DFT results

When Sr2Ni3RhSb4 (strontium nickel rhodium antimonide) (P-4m2) is calculated with DFT-r2SCAN, the L* (CIELAB colour) is 71, the colour parameter a* is 5, the b* value is 8 and the C* (CIELAB color) is 9.
When YRh2Ge (yttrium rhodium germanide) (I4/mmm) is calculated with DFT-r2SCAN, the L* (CIELAB colour) is 77, the colour parameter a* is 1, the b* value is 4 and the C* (CIELAB color) is 4.
When intermetallic AgAl (Pmmn) is calculated with DFT-r2SCAN, the L* (CIELAB colour) is 89, the colour parameter a* is -1, the b* value is 3 and the C* (CIELAB color) is 3.
We ran DFT-r2SCAN on intermetallic Ru2RhGa3 (P4/mmm) and found that its L* (CIELAB colour) is 69, its colour parameter a* is -1, its b* value is -3 and its C* (CIELAB color) is 3.
When intermetallic La2YBi3 (I4/mmm) is calculated with r2SCAN+rVV10, the L* (CIELAB colour) is 69, the colour parameter a* is 0.00, the b* value is -1 and the C* (CIELAB color) is 1.
We ran DFT-r2SCAN on intermetallic Ba3Pd2Zn4 (C2/m) and found that its L* (CIELAB colour) is 80, its colour parameter a* is -1, its b* value is 9 and its C* (CIELAB color) is 9.
We ran DFT-r2SCAN on intermetallic Pd5Zn2Al (Pbam) and found that its L* (CIELAB colour) is 83, its colour parameter a* is 1, its b* value is 4 and its C* (CIELAB color) is 4.
When CaY2InO (calcium yttrium indium oxide) (P4/mmm) is calculated with DFT-r2SCAN, the L* (CIELAB colour) is 79, the colour parameter a* is -4, the b* value is 6 and the C* (CIELAB color) is 7.
We ran DFT-r2SCAN on MgInSn4 (C2/m) and found that its L* (CIELAB colour) is 92, its colour parameter a* is 1, its b* value is 1 and its C* (CIELAB color) is 1.
When intermetallic Zr2TaAl (P4/mmm) is calculated with DFT-r2SCAN, the L* (CIELAB colour) is 76, the colour parameter a* is 1, the b* value is -6 and the C* (CIELAB color) is 6.
When Sr2Pt4AuSb3 (strontium platinum gold antimonide) (P-4m2) is calculated with DFT-r2SCAN, the L* (CIELAB colour) is 78, the colour parameter a* is -4, the b* value is 4 and the C* (CIELAB color) is 6.
When SrLa2Pd4Ge4 (strontium lanthanum palladium germanide) (Immm) is calculated with DFT-r2SCAN, the L* (CIELAB colour) is 71, the colour parameter a* is 4, the b* value is 8 and the C* (CIELAB color) is 8.
We ran DFT-r2SCAN on SrCu3Sb2 (C2/m) and found that its L* (CIELAB colour) is 73, its colour parameter a* is 0.00, its b* value is 0.00 and its C* (CIELAB color) is 0.00.
We ran DFT-r2SCAN on intermetallic Pd3Zn4 (R-3m) and found that its L* (CIELAB colour) is 81, its colour parameter a* is 5, its b* value is 3 and its C* (CIELAB color) is 5.
When Ti3Al4C6 (titanium aluminum carbide) (R-3m) is calculated with DFT-r2SCAN, the L* (CIELAB colour) is 61, the colour parameter a* is 3, the b* value is -5 and the C* (CIELAB color) is 6.
When intermetallic Sc6NiIn2 (P-62m) is calculated with DFT-r2SCAN, the L* (CIELAB colour) is 73, the colour parameter a* is 2, the b* value is 3 and the C* (CIELAB color) is 3.
When ordered LaSe0.5S0.5 (R-3m) is calculated with r2SCAN+rVV10, the L* (CIELAB colour) is 59, the colour parameter a* is 28, the b* value is 17 and the C* (CIELAB color) is 33.
When Sr4Ir3C5 (strontium iridium carbide) (C2/m) is calculated with DFT-r2SCAN, the L* (CIELAB colour) is 65, the colour parameter a* is 0.00, the b* value is -1 and the C* (CIELAB color) is 1.
When Ba5Si6 (Cmmm) is calculated with DFT-r2SCAN, the L* (CIELAB colour) is 66, the colour parameter a* is 2, the b* value is -5 and the C* (CIELAB color) is 5.
When intermetallic SrMgNi2In4 (Amm2) is calculated with DFT-r2SCAN, the L* (CIELAB colour) is 79, the colour parameter a* is 1, the b* value is 0.00 and the C* (CIELAB color) is 1.
When Ba3Fe2GaO9 (barium iron gallium oxide) (P-3m1) is calculated with r2SCAN+U, the L* (CIELAB colour) is 51, the colour parameter a* is 5, the b* value is -5 and the C* (CIELAB color) is 7.
We ran DFT-r2SCAN on LaYAu2Si2 (lanthanum yttrium gold silicide) (P-3m1) and found that its L* (CIELAB colour) is 72, its colour parameter a* is 7, its b* value is 8 and its C* (CIELAB color) is 11.
When intermetallic Li3ZnGa (P21/m) is calculated with DFT-r2SCAN, the L* (CIELAB colour) is 72, the colour parameter a* is -1, the b* value is 1 and the C* (CIELAB color) is 1.
When intermetallic Cu3Zn4Ga (Pmma) is calculated with DFT-r2SCAN, the L* (CIELAB colour) is 87, the colour parameter a* is 0.00, the b* value is -3 and the C* (CIELAB color) is 3.
When V6CrNi (Cmmm) is calculated with DFT-r2SCAN, the L* (CIELAB colour) is 82, the colour parameter a* is 1, the b* value is 5 and the C* (CIELAB color) is 5.
We ran DFT-r2SCAN on Ca2CuAu4Ge3 (calcium copper gold germanide) (P-4m2) and found that its L* (CIELAB colour) is 79, its colour parameter a* is 0.00, its b* value is 0.00 and its C* (CIELAB color) is 1.
When WCoP (tungsten cobalt phosphide) (Pnma) is calculated with DFT-r2SCAN, the L* (CIELAB colour) is 78, the colour parameter a* is -1, the b* value is 5 and the C* (CIELAB color) is 5.
When ordered Ca2Mg0.5Zn2.5 (P4/mmm) is calculated with DFT-r2SCAN, the L* (CIELAB colour) is 81, the colour parameter a* is 2, the b* value is -3 and the C* (CIELAB color) is 4.
We ran r2SCAN+rVV10 on YScIn2Te4 (yttrium scandium indium telluride) (P2/m) and found that its L* (CIELAB colour) is 71, its colour parameter a* is -1, its b* value is -4 and its C* (CIELAB color) is 4.
When intermetallic BaSrPdAg (F-43m) is calculated with DFT-r2SCAN, the L* (CIELAB colour) is 74, the colour parameter a* is -1, the b* value is -3 and the C* (CIELAB color) is 3.
When intermetallic Y2IrGa8 (P4/mmm) is calculated with DFT-r2SCAN, the L* (CIELAB colour) is 82, the colour parameter a* is 2, the b* value is -1 and the C* (CIELAB color) is 2.
We ran DFT-r2SCAN on Hf2NbC2 (hafnium niobium carbide) (C2/c) and found that its L* (CIELAB colour) is 71, its colour parameter a* is 4, its b* value is 1 and its C* (CIELAB color) is 4.